First-principles data

AMSET without the carriers' screening of phonons (r2SCAN's bands fitted to HSE06's, with spin-orbit coupling) predicts that HgMg2Te3 (Cc) has a relative contribution of polar optical phonons to electron scattering in the pure crystal at 600 K of 97 %, an n-type power factor anisotropy at 600 K (AMSET, best-axis peak over worst-axis value at the same doping) of 1.2, an n-type PF_max at 600 K (AMSET, best axis) of 3.3 μW/(cm K²), a σ (AMSET, ne = 10¹⁹ cm⁻³, T = 600 K) of 96 S/cm and an electron mobility at n = 10¹⁹ cm⁻³ and 600 K (AMSET) of 60 cm² V⁻¹ s⁻¹. AMSET without the carriers' screening of phonons (r2SCAN's bands fitted to HSE06's, with spin-orbit coupling) predicts that CaIn2P2 (P63/mmc) has a relative contribution of polar optical phonons to electron scattering in the pure crystal at 600 K of 96 %, an n-type power factor anisotropy at 600 K (AMSET, best-axis peak over worst-axis value at the same doping) of 4.3, an n-type PF_max at 600 K (AMSET, best axis) of 50.5 μW/(cm K²), a σ (AMSET, ne = 10¹⁹ cm⁻³, T = 600 K) of 95 S/cm and an electron mobility at n = 10¹⁹ cm⁻³ and 600 K (AMSET) of 59 cm² V⁻¹ s⁻¹.